Computed values

Sr5Ag3 (I4/mcm) / DFT (r2SCAN) / energy above hull 4 meV/atom / cohesive energy 2.41 eV/atom / states at Fermi level 0.59 per eV per atom / unenhanced Sommerfeld coefficient 11.12 mJ/(mol K²) / density 4.41 g/cm³
SrCa4Mg2 (Cmmm) / DFT (r2SCAN) / energy above hull 93 meV/atom / cohesive energy 1.90 eV/atom / states at Fermi level 1.14 per eV per atom / unenhanced Sommerfeld coefficient 18.76 mJ/(mol K²) / density 1.79 g/cm³
SrSb2 (P2_1/m) / r2SCAN+rVV10 / energy above hull 0.0 meV/atom / cohesive energy 3.33 eV/atom / states at Fermi level 0.03 per eV per atom / unenhanced Sommerfeld coefficient 0.21 mJ/(mol K²) / density 5.76 g/cm³ / formation energy with spin-orbit coupling -0.820 eV/atom
CeRuIn5 (P4/mmm) / DFT (r2SCAN) / energy above hull 2 meV/atom / cohesive energy 3.60 eV/atom / states at Fermi level 0.48 per eV per atom / unenhanced Sommerfeld coefficient 7.91 mJ/(mol K²) / density 8.17 g/cm³
MgNbNiIr (F-43m) / DFT (r2SCAN) / energy above hull 37 meV/atom / cohesive energy 5.37 eV/atom / states at Fermi level 0.08 per eV per atom / unenhanced Sommerfeld coefficient 0.80 mJ/(mol K²) / density 10.27 g/cm³ / formation energy with spin-orbit coupling -0.383 eV/atom
EuPdSb (Pnma) / DFT (r2SCAN) / energy above hull 0.0 meV/atom / cohesive energy 4.01 eV/atom / states at Fermi level 0.82 per eV per atom / unenhanced Sommerfeld coefficient 5.79 mJ/(mol K²) / density 8.85 g/cm³ / formation energy with spin-orbit coupling -1.071 eV/atom
Mg8IrGe2 (C2/m) / DFT (r2SCAN) / energy above hull 82 meV/atom / cohesive energy 2.84 eV/atom / states at Fermi level 0.21 per eV per atom / unenhanced Sommerfeld coefficient 5.4 mJ/(mol K²) / density 4.15 g/cm³ / formation energy with spin-orbit coupling -0.239 eV/atom
Hf6RhBi2 (P-62m) / DFT (r2SCAN) / energy above hull 0.0 meV/atom / cohesive energy 5.74 eV/atom / states at Fermi level 0.51 per eV per atom / unenhanced Sommerfeld coefficient 10.80 mJ/(mol K²) / density 13.48 g/cm³ / formation energy with spin-orbit coupling -0.366 eV/atom
Sr2AgAu3In4 (P-4m2) / DFT (r2SCAN) / energy above hull 26 meV/atom / cohesive energy 3.19 eV/atom / states at Fermi level 0.44 per eV per atom / unenhanced Sommerfeld coefficient 10.4 mJ/(mol K²) / density 8.87 g/cm³ / formation energy with spin-orbit coupling -0.568 eV/atom
La5Si2B8 (P4/mbm) / DFT (r2SCAN) / energy above hull 54 meV/atom / cohesive energy 5.83 eV/atom / states at Fermi level 0.36 per eV per atom / unenhanced Sommerfeld coefficient 12.6 mJ/(mol K²) / density 5.55 g/cm³
MoPd4Pt5 (P4/mmm) / DFT (r2SCAN) / energy above hull 25 meV/atom / cohesive energy 5.18 eV/atom / states at Fermi level 1.34 per eV per atom / unenhanced Sommerfeld coefficient 31.7 mJ/(mol K²) / density 16.48 g/cm³ / formation energy with spin-orbit coupling -0.135 eV/atom
Sr2Bi2CuO6 (Bi2201) (Cccm) / r2SCAN+rVV10 / energy above hull 44 meV/atom / cohesive energy 4.64 eV/atom / states at Fermi level 0.13 per eV per atom / unenhanced Sommerfeld coefficient 3.4 mJ/(mol K²) / density 7.28 g/cm³ / formation energy with spin-orbit coupling -1.832 eV/atom [expt.: Sr2Bi2CuO6 (Cmmm): density = 7.13 g/cm³ (oxygen content 6±δ); Sr2Bi2CuO6 (phase not stated): Sommerfeld coefficient = 10 mJ/(mol K²) (single crystal, normal state in 5 T field, approximate, oxygen content 6+y)]
CaLa3Ir (C2) / DFT (r2SCAN) / energy above hull 29 meV/atom / cohesive energy 4.60 eV/atom / states at Fermi level 0.96 per eV per atom / unenhanced Sommerfeld coefficient 11.35 mJ/(mol K²) / density 6.17 g/cm³ / formation energy with spin-orbit coupling -0.389 eV/atom
Zr5Sn3Si (P6_3/mcm) / DFT (r2SCAN) / energy above hull 0.0 meV/atom / cohesive energy 5.54 eV/atom / states at Fermi level 0.52 per eV per atom / unenhanced Sommerfeld coefficient 10.98 mJ/(mol K²) / density 7.29 g/cm³ / formation energy with spin-orbit coupling -0.776 eV/atom
W2Ga3Al4 (C2/m) / DFT (r2SCAN) / energy above hull 98 meV/atom / cohesive energy 4.37 eV/atom / states at Fermi level 0.25 per eV per atom / unenhanced Sommerfeld coefficient 5.22 mJ/(mol K²) / density 8.41 g/cm³ / formation energy with spin-orbit coupling -0.040 eV/atom
CrTa2Se6 (C2/m) / r2SCAN+rVV10 / energy above hull 10 meV/atom / cohesive energy 4.94 eV/atom / states at Fermi level 0.26 per eV per atom / unenhanced Sommerfeld coefficient 5.58 mJ/(mol K²) / density 7.22 g/cm³ / formation energy with spin-orbit coupling -0.864 eV/atom
La2Rh4Ga3Al (P-4m2) / DFT (r2SCAN) / energy above hull 44 meV/atom / cohesive energy 5.08 eV/atom / states at Fermi level 0.45 per eV per atom / unenhanced Sommerfeld coefficient 10.6 mJ/(mol K²) / density 8.17 g/cm³
YNi6Si4 (P-6m2) / DFT (r2SCAN) / energy above hull 4 meV/atom / cohesive energy 5.29 eV/atom / states at Fermi level 0.50 per eV per atom / unenhanced Sommerfeld coefficient 12.9 mJ/(mol K²) / density 6.72 g/cm³
MgAgAl4 (C2/m) / DFT (r2SCAN) / energy above hull 108 meV/atom / cohesive energy 3.13 eV/atom / states at Fermi level 0.32 per eV per atom / unenhanced Sommerfeld coefficient 4.62 mJ/(mol K²) / density 3.89 g/cm³
Ca2Mg3Ag4 (Cmce) / DFT (r2SCAN) / energy above hull 38 meV/atom / cohesive energy 2.52 eV/atom / states at Fermi level 0.47 per eV per atom / unenhanced Sommerfeld coefficient 9.99 mJ/(mol K²) / density 4.81 g/cm³
Sr2YPt4Ge3 (P-4m2) / DFT (r2SCAN) / energy above hull 109 meV/atom / cohesive energy 5.14 eV/atom / states at Fermi level 0.40 per eV per atom / unenhanced Sommerfeld coefficient 9.5 mJ/(mol K²) / density 9.95 g/cm³ / formation energy with spin-orbit coupling -0.903 eV/atom
K2CuU3S8 (R3m) / r2SCAN+rVV10 / energy above hull 115 meV/atom / cohesive energy 4.96 eV/atom / states at Fermi level 0.13 per eV per atom / unenhanced Sommerfeld coefficient 4.3 mJ/(mol K²) / density 4.43 g/cm³ / formation energy with spin-orbit coupling -1.496 eV/atom
Ca2Cu3AuGe4 (P-4m2) / DFT (r2SCAN) / energy above hull 59 meV/atom / cohesive energy 3.86 eV/atom / states at Fermi level 0.35 per eV per atom / unenhanced Sommerfeld coefficient 8.2 mJ/(mol K²) / density 7.00 g/cm³ / formation energy with spin-orbit coupling -0.390 eV/atom
CaMg2Ag4Al (R-3m) / DFT (r2SCAN) / energy above hull 92 meV/atom / cohesive energy 2.73 eV/atom / states at Fermi level 0.33 per eV per atom / unenhanced Sommerfeld coefficient 6.24 mJ/(mol K²) / density 5.71 g/cm³
Zr3Pd4Zn2 (C2/m) / DFT (r2SCAN) / energy above hull 69 meV/atom / cohesive energy 4.65 eV/atom / states at Fermi level 0.64 per eV per atom / unenhanced Sommerfeld coefficient 13.50 mJ/(mol K²) / density 8.82 g/cm³
Mn4InGaC2 (P-6m2) / DFT (r2SCAN) / energy above hull 28 meV/atom / cohesive energy 4.28 eV/atom / states at Fermi level 0.36 per eV per atom / unenhanced Sommerfeld coefficient 6.72 mJ/(mol K²) / density 7.34 g/cm³
MgRhZn (Amm2) / DFT (r2SCAN) / energy above hull 0.0 meV/atom / cohesive energy 3.32 eV/atom / states at Fermi level 0.24 per eV per atom / unenhanced Sommerfeld coefficient 1.68 mJ/(mol K²) / density 7.31 g/cm³
BaLaAu4 (P6/mmm) / DFT (r2SCAN) / energy above hull 0.0 meV/atom / cohesive energy 4.13 eV/atom / states at Fermi level 0.66 per eV per atom / unenhanced Sommerfeld coefficient 9.30 mJ/(mol K²) / density 11.1 g/cm³ / formation energy with spin-orbit coupling -0.855 eV/atom
Sc3Mn2PdGe3 (Amm2) / DFT (r2SCAN) / energy above hull 0.0 meV/atom / cohesive energy 4.61 eV/atom / states at Fermi level 0.36 per eV per atom / unenhanced Sommerfeld coefficient 7.74 mJ/(mol K²) / density 6.08 g/cm³
Mg2NiRuSb2 (Ibam) / DFT (r2SCAN) / energy above hull 53 meV/atom / cohesive energy 3.59 eV/atom / states at Fermi level 0.46 per eV per atom / unenhanced Sommerfeld coefficient 6.48 mJ/(mol K²) / density 6.62 g/cm³ / formation energy with spin-orbit coupling -0.346 eV/atom
YbHgO2 (R-3m) / DFT (r2SCAN) / energy above hull 193 meV/atom / cohesive energy 4.12 eV/atom / states at Fermi level 0.39 per eV per atom / unenhanced Sommerfeld coefficient 3.64 mJ/(mol K²) / density 9.98 g/cm³ / formation energy with spin-orbit coupling -2.099 eV/atom
BaLa3Ru (Amm2) / DFT (r2SCAN) / energy above hull 66 meV/atom / cohesive energy 4.18 eV/atom / states at Fermi level 0.78 per eV per atom / unenhanced Sommerfeld coefficient 9.20 mJ/(mol K²) / density 5.56 g/cm³